Calculated properties

According to DFT (PBEsol), GaAlB2P4 (Amm2) has a cell volume V of 249.4 Å³ and a number of atoms in the cell of 16.
According to DFT (PBEsol), PtInSi (P4/nmm) has a cell volume of 110.9 Å³, a number of atoms in the cell of 6 and a volume per atom of 18.48 Å³.
At the r2SCAN+D3(BJ) level, trigonal Te shows a unit cell volume of 101.7 Å³ and a number of atoms in the cell of 3.
According to DFT (PBEsol), β-PbO2 (P42/mnm) has a unit cell volume (6 atoms) of 85.28 Å³ and a volume per atom of 14.21 Å³.
At the r2SCAN meta-GGA level, Hf4AuC3 (P63/mmc) shows a unit cell volume (16 atoms) of 231.2 Å³ and a volume per atom of 14.45 Å³.
According to r2SCAN+D3(BJ), C14H14N4O4 (P-1) has a cell volume of 329.3 Å³ and a number of atoms in the cell of 36.
At the r2SCAN meta-GGA level, Sc4SnSiS2 (I-4m2) shows a unit cell volume (16 atoms) of 328.2 Å³.
According to HSE06 hybrid DFT, Cu2SiSe3 (Cc) has a unit-cell volume (24 atoms) of 504.6 Å³ and a volume per atom of 21.02 Å³.
At the r2SCAN meta-GGA level, Ba3Sr3RhSb2 (P-62m) shows a unit cell volume (Z = 1) of 342.4 Å³ and a volume per atom of 38.04 Å³.
According to DFT (PBE), Y2CrB6C4 (Pbam) has a volume of the conventional unit cell of 241.8 Å³, a number of atoms in the cell of 26 and a volume per atom of 9.300 Å³.
At the r2SCAN meta-GGA level, Bi3Sb (Pm) shows a unit-cell volume (4 atoms) of 142.7 Å³.
According to r2SCAN meta-GGA, TiTa2C3 (P-3m1) has a unit cell volume (Z = 1) of 64.80 Å³.
At the r2SCAN meta-GGA level, Sn9Si7 (P3m1) shows a conventional cell volume of 449.1 Å³ and a number of atoms in the cell of 16.
According to MACE-MPA-0 (machine-learned potential), Zr6MnInBi (P-6) has a volume of the unit cell (9 atoms) of 199.6 Å³ and a volume per atom of 22.18 Å³.
According to PET-MAD-S 1.6 (machine-learned potential), Cs2NbF4 (I4/mmm) has a cell volume (Z = 2) of 282.2 Å³.
At the r2SCAN meta-GGA level, ZnTa2N4 (Pnma) shows a unit cell volume (Z = 4) of 325.1 Å³.
According to DFT (PBEsol), Hg2MgS2Se (I-4m2) has a unit cell volume of 306.2 Å³, a number of formula units Z of 2 and a volume per atom of 25.52 Å³.
According to r2SCAN+U, SrLaCoO4 (Cmcm) has a unit cell volume of 355.6 Å³ and a number of atoms in the cell of 28.
According to DFT (PBEsol), VNb2TaO8 (Imm2) (remark: not the ground state; doubtful) has a cell volume V (24 atoms) of 270.9 Å³.
According to DFT-LDA, purple gold (AuAl2) has a volume of the unit cell (12 atoms) of 212.4 Å³.
According to r2SCAN meta-GGA, CrVF6 (R-3) has a unit cell volume (hexagonal axes, Z = 3) of 285.2 Å³.
According to PET-MAD-S 1.6 (machine-learned potential), BaMgSbH (P3m1) has a unit cell volume of 103.2 Å³ and a number of formula units Z of 1.
At the PET-OMat-S (machine-learned potential) level, SrNiO2 (Cmcm) shows a cell volume V of 228.7 Å³, a number of formula units Z of 4 and a volume per atom of 14.29 Å³.
According to DFT (PBEsol), PbGeSiN4 (Imma) has a cell volume V of 309.8 Å³, a number of atoms in the cell of 28 and a volume per atom of 11.06 Å³.